DFT results

Crystal	Space group	Functional	Result
RuSn$_4$	I4/mmm	r2SCAN meta-GGA	unit cell volume 241.1 Å³; number of atoms in the cell 10
Mn$_2$Ir$_3$Ga$_2$	Immm	r2SCAN meta-GGA	cell volume (Z = 2) 196.1 Å³